C5H5N3OS (space group P21/c)
functional: r2SCAN+rVV10
electron effective mass along a direction 12° from [10−1]: 0.88 m₀
me* at 32° from the (100) plane normal: 2.0 m₀
effective electron mass in the b direction: 5.3 m₀